Formula; Symmetry; Method; Remark; Result; experimental value
GaNi6Ti; P4/mmm; GGA-PBEsol; -; "density 8.78 g/cm³; energy above competing phases -6 meV/atom; states at Fermi level 0.75 per eV per atom"; -
Zn2Na2Si2O7; Ama2; r2SCAN+rVV10; -; "density 3.64 g/cm³; energy above competing phases -8 meV/atom; cohesive energy 5.15 eV/atom"; -
In5Ga3As8; R3m; r²SCAN; -; "density 5.447 g/cm³; mean distance to the nearest neighbour 2.541 Å; lattice constant a 4.204 Å; lattice constant c 82.62 Å; mean distance from the As site to its 4 nearest neighbours 2.578 Å"; -
PuTe; Pm-3m; r2SCAN+rVV10; -; density 11.2 g/cm³; PuTe (NaCl type, Fm-3m): density 10.33 g/cm³ (X-ray density)
glassy Ta0.69Al0.26Ga0.05O2.19; -; r2SCAN+rVV10; a learned potential made the glass; "density 6.595 g/cm³; Young's modulus 98.465 GPa; mean coordination of the cations 5.224; mean bond length 1.919 Å; formation energy -3.013 eV/atom"; -
Cu5(BO3)Se; P21/c; r2SCAN+rVV10; -; "density 5.68 g/cm³; energy above competing phases 140 meV/atom; cohesive energy 4.63 eV/atom"; -
AlZnAgO3; P4/nmm; r²SCAN; -; "density 5.94 g/cm³; energy above competing phases 311 meV/atom; cohesive energy 4.43 eV/atom; states at Fermi level 0.14 per eV per atom"; -
Mn2NbSi; Fm-3m; r²SCAN; -; "density 6.83 g/cm³; energy above competing phases 232 meV/atom; cohesive energy 4.61 eV/atom"; -